Simulation summary

Task: estimate the PBE result for orthorhombic-II O₂Zr.
Answer: B0 208 GPa
Measurements on it find a bulk modulus of 332 GPa (cotunnite, high-pressure phase).

Task: estimate the PBEsol result for MgCd3S2Se2 in Cm (remark: doubtful).
Answer: low-frequency dielectric constant 9.6